Computed values

Calculations on Sc on Hf's site next to Si on Hf's site in HfO2 (Pca21) with HSE06 (remark: the host may rearrange around Sc_Hf–Si_Hf(+1)) yield a total spin moment for q = +1 of 2 μ_B.

With HSE06, we obtain for a C<sub>O</sub>-Ge<sub>Zr</sub> pair in monoclinic ZrO<sub>2</sub> (P2<sub>1</sub>/c) (remark: some electrons of C_O–Ge_Zr(-4) may be the host's own) a total spin moment for q = -4 of 0 μ_B.

With HSE06, we obtain for a Cl<sub>O</sub>-Li<sub>Ga</sub> pair in monoclinic Ga<sub>2</sub>O<sub>3</sub> (remark: the host may rearrange around Cl_O–Li_Ga(+2)) a total spin moment for q = +2 of 1 μ_B.

Calculations on a Ga<sub>Zn</sub>-Va<sub>In</sub> pair in InGaZnO<sub>4</sub> (P2/m) (an ordered alloy) with HSE06 (remark: Ga_Zn–v_In(+2) can rearrange into a lower defect; the host may rearrange around Ga_Zn–v_In(+2); a lower state of Ga_Zn–v_In(+2) may be missing; Ga_Zn–v_In can rearrange into a lower defect) yield a total spin moment for q = +2 of 2 μ_B.